| Formula | Space group | Theory | Density of states within about 0.2 eV of the Fermi level [states/eV per atom] | Mean Fermi velocity [10⁵ m/s] |
|---|---|---|---|---|
| Rh2 Ru1 Zn1 | I$\bar{4}$m2, tetragonal | HSE06 | 0.717 | 4.472 |